Simulation summary

At the MACE-MPA-0 (machine-learned potential) level, InAuO (Cmme) shows a conventional cell volume of 258.8 Å³ and a number of atoms in the cell of 12.

According to MACE-MPA-0 (machine-learned potential), TiSiO4 (Cmmm, orthorhombic) has a unit cell volume of 111.1 Å³, a number of atoms in the cell of 12 and a volume per atom of 9.255 Å³.

At the LDA level, BaSrHf2O6 (P4/mmm, tetragonal) shows a volume of the unit cell of 136.7 Å³ and a number of formula units Z of 1.

According to r2SCAN, LaNiRh4Sn2 (R-3m, rhombohedral) has a volume of the unit cell (hexagonal axes) of 427.7 Å³ and a number of formula units Z of 3.

According to PBEsol, Ti4MoIr3 (I4/mmm, tetragonal) has a volume of the conventional unit cell of 234.3 Å³, a number of formula units Z of 2 and a volume per atom of 14.64 Å³.

According to r2SCAN, PtAuBi3 (P21/m, monoclinic) has a unit-cell volume of 261.3 Å³, a number of atoms in the cell of 10 and a volume per atom of 26.13 Å³.

According to SCAN, face-centered cubic Cu has a cell volume of 45.56 Å³, a number of atoms in the cell of 4 and a volume per atom of 11.39 Å³.

According to HSE06, Tl2Al2Sb2O7 (P-3m1, trigonal) has a unit-cell volume (13 atoms) of 240.2 Å³ and a volume per atom of 18.48 Å³.